DFT results

Formula & Symmetry & System & Functional & Result \\
\hline
Ca4S3Se & P4/mmm & P = 1.5 GPa & DFT-PBEsol & frequency of the lowest Γ-point optical mode (negative values denote imaginary frequencies) 73.27 cm⁻¹; mean clamped-ion dielectric constant 5.438; direction-averaged n(0) 2.332; double refraction (ne − no) -0.004 \\
C4H10Cl2N2NiO2 & P21/c & - & r2SCAN+rVV10 & principal EFG component Vzz at the N site -5.50 ×10²¹ V/m²; asymmetry parameter of the electric field gradient at N 0.10; size of the N NMR quadrupolar coupling CQ 2.72 MHz; highest ν_NQR(N) 2.11 MHz; principal EFG component Vzz at the Ni site 3.00 ×10²¹ V/m²; asymmetry parameter of the electric field gradient at Ni 0.38 \\